- GaAl3As4 (space group P-43m): fully quasi-harmonic phonons in HSE06 (with r2SCAN's k-mesh correction) mean linear thermal expansivity at room temperature from fully quasi-harmonic HSE06 phonons 4.7 10⁻⁶/K